formula  symmetry  functional  remark  BSE-calculated cross-section σ at the first peak of the oxygen K-edge NEXAFS spectrum [Mb]
tetragonal BaCaHf₂O₆  No. 107  the Bethe-Salpeter equation for an X-ray absorption spectrum (on r2SCAN's bands)  at one of O's 2 sites  2.29